1. praseodymium pentaphosphide in P21/m: HSE06 (remark: 4f levels left out) calculated band gap 0.5 eV
2. Sc2ZrAgCu2Al3 in Amm2: PET-OMat-S (machine-learned potential) (remark: without LO-TO splitting) top optical phonon 312 cm⁻¹
3. Ti5Sb3 in P63/mcm: r²SCAN nearest neighbours (Ti–Ti) 2.71 Å, nearest neighbours (Ti–Sb) 2.72 Å
4. YReFe2B2 in R-3m: r²SCAN volume 12 Å³ per atom